orthorhombic Ni₃Pt (space group Pmm2)
functional: r²SCAN
electrons per atom (filled shells, Ni 3d): 8.8
band centre from the Fermi level (filled shells, Ni 3d): -2.13 eV
electrons per atom (filled shells, Pt 5d): 9.0
band centre from the Fermi level (filled shells, Pt 5d): -4.19 eV

GeSeS glass (atomic ratio Ge:Se:S = 8:36:56)
functional: r2SCAN+rVV10
remark: a learned potential made the glass
mean Born charge (Ge): 2.39 e
mean Born charge (S): -0.36 e
mean Born charge (Se): 0.01 e